ScAlGaN3 (space group P3m1) by GGA-PBE (remark: doubtful: it includes the strain energy of another functional's geometry) => heat of formation -1.0 eV atom⁻¹
ordered Hg0.5Zn0.5S0.875Se0.125 (space group P3m1), Bi dopant on a S site (site 4 of 7), 4.76% Bi by GGA-PBE => a 4.052 angstrom, unit-cell parameter c 27.28 angstrom, ⟨d⟩ from the doped site to its 4 NNs 2.782 angstrom, relative change in mean atomic volume 1.735 %
TiWAl2 (space group P4/mmm) by PET-MAD-S 1.6 (machine-learned potential) => elastic stiffness c44 109.5 GPa, Poisson's ratio νH in the Hill approximation 0.298, vL (polycrystal) 5.598 km/s, shear sound speed (polycrystalline) 3.001 km/s, elastic-constant Debye temperature TD 399.6 K
ordered GaTe0.5Se0.5, sheet, two layers, parallel, Te over a hollow by rev-vdW-DF2 => calculated smallest direct gap 0.854 eV
Cs2Be2O(P2O7) (space group C2/m) by r2SCAN+rVV10 => net magnetization 0.0 Bohr magnetons per atom
AgCuAl (space group P3m1), on the lattice of NiCuAl by GGA-PBEsol => phonon resistivity ρph perpendicular to c at room temperature 4.067 μΩ-cm, c-axis ρe-ph at room temperature 2.916 μΩ-cm, electron-phonon interaction constant lambda 0.192, electronic MFP λe (T = 300 K) 26.29 nm
ScPt2Zn (space group Fm-3m) by r2SCAN, for the best-conducting or the mean polarisation (remark: above a zero of ε1 at 2.61 eV that is too damped to count) => energy of the first plasmon for the polarisation of highest conductivity or averaged over polarisations 12.34 eV
HfZr2CN2 (space group P-3m1) by GGA-PBEsol => ρ(300 K) 14 μΩ-cm